Simulation summary

BaYCuTe2S in Cmcm was studied in hybrid DFT (HSE06), where its optical permittivity ε_opt equals 7.30, its refractive index equals 2.70, its birefringence Δn equals 0.086, its normal-incidence reflectance below the band gap equals 0.211 and its electronic polarizability αe equals 26.8 Å³ per formula unit.
MgCoAs2O7 in P2_1/c was studied in hybrid DFT (HSE06), where its optical permittivity ε_opt equals 3.09, its refractive index equals 1.76, its birefringence Δn equals 0.033, its normal-incidence reflectance below the band gap equals 0.075 and its electronic polarizability αe equals 13.1 Å³ per formula unit.